Computed values

orthorhombic ZnBe<sub>3</sub>Te<sub>4</sub> (Pmn2<sub>1</sub>, #31); MPB, on r²SCAN with the gap of HSE06; minimum waveguide pitch (two guides, λ = 633 nm): 616 nm